{"formula": "BiSbTe3", "sg": "R3m", "case": "V_Te, 3a site (0, 0, 0.82), most favorable growth conditions for the defect", "xc": "r2SCAN+rVV10 with HSE06 band edges", "remark": "further charges may be stable", "formation energy with Fermi level in mid gap [eV]": 1.21}
{"formula": "B19 TiPt", "sg": "Pmma", "xc": "r2SCAN", "mean Bader basin volume (Ti) [Å³]": 9.6, "mean Bader basin volume (Pt) [Å³]": 21.3}
{"formula": "NaInTe2", "sg": "I4/mcm", "case": "r2SCAN+rVV10 optimized structure", "xc": "G0W0@HSE06", "computed least direct gap [eV]": 2.00}
{"formula": "Cu5Au6Ge", "sg": "Cmmm", "xc": "r2SCAN", "electrons per atom (filled shells, Cu 3d)": 9.8, "band centre from the Fermi level (filled shells, Cu 3d) [eV]": -2.53, "electrons per atom (filled shells, Au 5d)": 9.7, "band centre from the Fermi level (filled shells, Au 5d) [eV]": -4.88, "electrons per atom (filled shells, Ge 4s)": 1.7, "band centre from the Fermi level (filled shells, Ge 4s) [eV]": -8.59}
{"formula": "YGaAl", "sg": "Pnma", "xc": "r2SCAN", "permittivity at 633 nm (ε1)": 4.7, "permittivity at 633 nm (ε2)": 23}
{"formula": "BiAlRuTe5", "sg": "Pnma", "xc": "r2SCAN+rVV10", "volume [Å³/atom]": 31}
{"formula": "SrW2O6", "sg": "C2/m", "xc": "r2SCAN+U", "elastic constant (C44) [GPa]": 35.9, "elastic constant (C55) [GPa]": 39.7, "elastic constant (C66) [GPa]": 56.4, "elastic constant (C15) [GPa]": -16.8, "elastic constant (C25) [GPa]": 10.1, "elastic constant (C35) [GPa]": 0.6}
{"formula": "AuSb", "sg": "Cmcm", "xc": "r2SCAN+rVV10", "computed band gap [eV]": 0.0}